First-principles data

formula  space group  system  method  remark  result
LaYAu2  Amm2  -  DFT (r2SCAN)  -  Re(ε) at 633 nm -8.6; ε$_{2}$ at 633 nm 13
Cl$_{4}$Rb$_{2}$S  I4/mmm  -  AM05  without LO-TO splitting  highest phonon wavenumber at q = 0 (without LO–TO splitting) 271 cm^-1
BClS  Pnma  -  r²SCAN+rVV10  -  m$_{h}$* along b 0.41 m_e; m$_{h}$* (∥ c) 7.7 m_e; effective mass of holes in the a direction 14 m_e
PSSe$_{3}$Y  P$\bar{1}$  F-for-S substitution (F$_\text{S}$), in the growth regime where the defect forms most readily  r²SCAN+rVV10 with HSE06 band edges  -  defect formation energy of the +1 charge state for E$_{F}$ at the valence band edge 0.76 eV; defect formation energy of the 0 charge state for E$_{F}$ at the valence band edge 1.40 eV; defect formation energy of the -1 charge state for E$_{F}$ at the valence band edge 2.58 eV